{"formula": "GaS/In2Se3-oct van der Waals heterostructure", "xc": "r2SCAN+rVV10 with HSE06 band edges", "remark": "this method failed a lab check: barrier for holes", "hole barrier from the lower sheet into the upper [eV]": -0.005}